DFT results

Calculations on the Zn0.9375Cd0.0625S0.375Te0.625/HgxCd1−xS (x = 0.5) heterojunction, strained to InP (001) with HSE06 + spin-orbit coupling yield a conduction band offset of Hg0.5Cd0.5S with respect to Zn0.9375Cd0.0625S0.375Te0.625 of -1.416 eV, a valence band offset of Zn0.9375Cd0.0625S0.375Te0.625 with respect to Hg0.5Cd0.5S of 0.771 eV, a calculated band gap Eg of Zn0.9375Cd0.0625S0.375Te0.625 of 1.805 eV and a calculated band gap Eg of Hg0.5Cd0.5S of 1.161 eV.